Computed values

| formula | symmetry | case | theory | result |
|---|---|---|---|---|
| platinum pyrophosphate (PtP2O7) | #14 | temp. 300 K | DFT (r2SCAN) | percentage ratio of third-order to harmonic forces under classical thermal sampling 13; % of heat-carrying phonon scattering from 4ph processes 18; coherence contribution to lattice thermal conductivity in percent 5 |
| antifluorite potassium sulfide | - | temp. 300 K | r2SCAN+rVV10 | percentage ratio of third-order to harmonic forces under classical thermal sampling 28; % of heat-carrying phonon scattering from 4ph processes 13; coherence contribution to lattice thermal conductivity in percent 3 |
| Nd3NiGaS7 | P63 | at 300 K | DFT (r2SCAN) | percentage ratio of third-order to harmonic forces under classical thermal sampling 18; % of heat-carrying phonon scattering from 4ph processes 4; coherence contribution to lattice thermal conductivity in percent 12 |
| MgMnGa4Se8 | C2 | at 300 K | r2SCAN+rVV10 | percentage ratio of third-order to harmonic forces under classical thermal sampling 18; % of heat-carrying phonon scattering from 4ph processes 9; coherence contribution to lattice thermal conductivity in percent 2 |
| BaCoOS | Cmcm | at 600 K | DFT (r2SCAN) | percentage ratio of third-order to harmonic forces under classical thermal sampling 29; % of heat-carrying phonon scattering from 4ph processes 14; coherence contribution to lattice thermal conductivity in percent 11 |
| SrCoGe2O6 | C2/c | at 600 K | r2SCAN+U | percentage ratio of third-order to harmonic forces under classical thermal sampling 22; % of heat-carrying phonon scattering from 4ph processes 9; coherence contribution to lattice thermal conductivity in percent 22 |
| α-cristobalite silica | #92 | temp. 300 K | DFT (r2SCAN) | percentage ratio of third-order to harmonic forces under classical thermal sampling 12 |
| ordered Ba0.8Sr0.2S | #71 | temp. 600 K | r2SCAN+rVV10 | percentage ratio of third-order to harmonic forces under classical thermal sampling 27; % of heat-carrying phonon scattering from 4ph processes 12; coherence contribution to lattice thermal conductivity in percent 9 |
| Pd3NiHf3As4 | #6 | temp. 600 K | DFT (r2SCAN) | percentage ratio of third-order to harmonic forces under classical thermal sampling 25; % of heat-carrying phonon scattering from 4ph processes 10; coherence contribution to lattice thermal conductivity in percent 13 |
| ScSbSe3 | P21/m | at 600 K | r2SCAN+rVV10 | percentage ratio of third-order to harmonic forces under classical thermal sampling 27; % of heat-carrying phonon scattering from 4ph processes 8; coherence contribution to lattice thermal conductivity in percent 8 |
| CrAsSe3 | #62 | temp. 300 K | r2SCAN+rVV10 | percentage ratio of third-order to harmonic forces under classical thermal sampling 17; % of heat-carrying phonon scattering from 4ph processes 8; coherence contribution to lattice thermal conductivity in percent 3 |
| GeP2Se6 | #146 | temp. 600 K | r2SCAN+rVV10 | percentage ratio of third-order to harmonic forces under classical thermal sampling 25; % of heat-carrying phonon scattering from 4ph processes 11; coherence contribution to lattice thermal conductivity in percent 9 |